Calculated properties

According to r2SCAN meta-GGA, KNbWO6 in R3m has a total magnetic moment of 0.00 μB/formula unit. At the r2SCAN+U level, Ba<sub>16</sub>CoSc<sub>7</sub>Mo<sub>8</sub>O<sub>48</sub> in Fmmm, No. 69 shows a magnetic moment per formula unit of 0.00 μB. According to HSE06 hybrid DFT, Sr<sub>3</sub>Lu<sub>2</sub>O<sub>5</sub>Br<sub>2</sub> in I4/mmm, No. 139 has a net magnetic moment of 0.00 μB per formula unit. According to DFT (PBEsol), intermetallic Y<sub>5</sub>Ni<sub>10</sub>Cu<sub>2</sub> in Imm2, No. 44 has a total spin moment per formula unit of 0.00 μB.